With r2SCAN + SOC, we obtain for PdAu₂F₆ [P1̄] (remark: The undoped crystal's own electrons and holes change the coefficient by 10 μV/K or more up to 10²⁰ per cm³ at 600 K and up to 10²¹ at 900 K, and the second set's often at heavier doping and lower temperature too. Those values, of which some even have their sign reversed, hang on the gap, and on giving electrons and holes the same relaxation time. r2SCAN usually makes a gap too narrow. HSE06 gives these bands a gap of 1.90 eV; The holes are so heavy that they may hop rather than move in bands, which the calculation assumes) a undoped Seebeck coefficient (third, 300 K) of -46 μV/K, a undoped Seebeck coefficient (third, 600 K) of 3 μV/K and a undoped Seebeck coefficient (third, 900 K) of 10 μV/K.
Calculations on Ba₂ZrTaS₆ [P2₁/c] with HSE06 + SOC yield a undoped Seebeck coefficient (third, 300 K) of -9 μV/K, a undoped Seebeck coefficient (third, 600 K) of -19 μV/K and a undoped Seebeck coefficient (third, 900 K) of -28 μV/K.
Calculations on ScSbS₃ [P2₁/m] with HSE06 + SOC yield a undoped Seebeck coefficient (600 K) of 127 μV/K and a undoped Seebeck coefficient (900 K) of 75 μV/K.
With r2SCAN + SOC, we obtain for wurtzite aluminum antimonide (remark: The undoped crystal's own electrons and holes change the coefficient by 10 μV/K or more up to 10¹⁸ per cm³ at 900 K, and the second set's often at heavier doping and lower temperature too. Those values hang on the gap, and on giving electrons and holes the same relaxation time. r2SCAN usually makes a gap too narrow. HSE06 gives these bands a gap of 1.42 eV) a undoped Seebeck coefficient (a, 900 K) of -319 μV/K and a undoped Seebeck coefficient (c, 900 K) of -168 μV/K.